{"formula": "vanadium dioxide", "sg": "#2", "xc": "HSE06", "remark": "other calculations of this phase find no net moment", "magnetic moment per formula unit [μB]": 1.00}
{"formula": "Fe₂OCl₄·4H₂O", "sg": "#111", "xc": "r2SCAN+rVV10", "magnetic moment per formula unit [μB]": 0.00}
{"formula": "CoPdPt₂", "sg": "#2", "xc": "r2SCAN", "remark": "another spin order may be lower", "magnetic moment per formula unit [μB]": 3.07}
{"formula": "Cr₂CuO₈Pu", "sg": "#65", "xc": "r2SCAN+U", "magnetic moment per formula unit [μB]": 5.00}
{"formula": "AgFePt₂", "sg": "#12", "xc": "WC", "remark": "another spin order may be lower", "magnetic moment per formula unit [μB]": 4.08}
{"formula": "Se₃Ti₂", "sg": "#167", "xc": "r2SCAN", "magnetic moment per formula unit [μB]": 2.0}
{"formula": "CaCo₂O₈Si₂", "sg": "#1", "xc": "PBE+U", "remark": "another spin order may be lower", "magnetic moment per formula unit [μB]": 8.00}
{"formula": "Cs₂O₆Rb₃U", "sg": "#12", "xc": "r2SCAN", "magnetic moment per formula unit [μB]": 1.00}
{"formula": "AgAsNa₂", "sg": "#63", "xc": "r2SCAN", "magnetic moment per formula unit [μB]": 0.00}
{"formula": "B₂Ba₂IrPt₂", "sg": "#12", "xc": "r2SCAN", "magnetic moment per formula unit [μB]": 0.00}
{"formula": "AgV2F7", "sg": "P-1", "xc": "r2SCAN", "magnetic moment per formula unit [μB]": 4.0}
{"formula": "MnTe₂Zn", "sg": "#164", "xc": "PBE", "remark": "not the ground state", "magnetic moment per formula unit [μB]": 4.81}